crystal, space group, theory, result
GdAl3, R-3m, r2SCAN, calculated bandgap energy 0.00 eV
YB, P4/mmm, r2SCAN, 4d orbital population per Y atom (occupied states) 2.0; occupied Y 4d band centre relative to EF -1.74 eV; 2p orbital population per B atom (occupied states) 2.5; occupied B 2p band centre relative to EF -3.17 eV
ZnVMoO4, C2/c, r2SCAN+U, average Bader volume of Zn 10.9 Å3; average Bader volume of V 7.9 Å3; average Bader volume of Mo 11.9 Å3; average Bader volume of O 12.1 Å3
HAlSO5, C2/c, HSE06+BSE, lowest direct exciton binding energy 1.109 eV; energy of the first bright exciton 7.408 eV; index of refraction at 589 nm (excitons included) 1.622